DFT results

1. Zr2Nb5 (I4/mmm): r2SCAN meta-GGA unit-cell volume (14 atoms) 272.4 Å³, volume per atom 19.46 Å³
2. CaI2 (P-3m1): HSE06+D3 unit-cell volume (Z = 1) 114.3 Å³
3. Zr2WSi2 (P4/mbm): r2SCAN meta-GGA unit-cell volume (Z = 2) 170.3 Å³
4. Rb2FeRuO6 (R3m): r2SCAN meta-GGA unit-cell volume (hexagonal axes, Z = 3) 438.1 Å³
5. Fe2Cr3O12 (P2_1/c): r2SCAN+U+rVV10 unit-cell volume (Z = 4) 938.4 Å³
6. Ta5WMo6 (Immm): r2SCAN meta-GGA unit-cell volume (Z = 2) 395.3 Å³, volume per atom 16.47 Å³
7. CsK2OCl (P4/mbm): r2SCAN-L unit-cell volume 294.4 Å³, number of formula units Z 2
8. Al5As3S3 (Pmm2): r2SCAN meta-GGA unit-cell volume 251.6 Å³, number of atoms in the cell 11
9. Ru2SiGe3 (P3m1): optPBE-vdW unit-cell volume 105.4 Å³, number of formula units Z 1
10. LaBiS (P4/nmm): r2SCAN+rVV10 unit-cell volume (6 atoms) 166.3 Å³
11. Hf6PtAl2 (P-62m): OFR2 unit-cell volume (Z = 1) 177.3 Å³
12. PbCaRu2O6 (I-42m): DFT (PBE) unit-cell volume 243.4 Å³, number of formula units Z 2, volume per atom 12.17 Å³
13. Rb2AlF5 (Pnma): r2SCAN meta-GGA unit-cell volume 489.3 Å³, number of atoms in the cell 32
14. V7Co (Im-3m): HISS unit-cell volume (Z = 2) 197.5 Å³
15. Li2InICl2 (I-42m): r2SCAN meta-GGA unit-cell volume (Z = 4) 643.9 Å³
16. Os2Ru2GeSn3 (P1): MACE-MPA-0 (machine-learned potential) unit-cell volume 133.7 Å³, number of formula units Z 1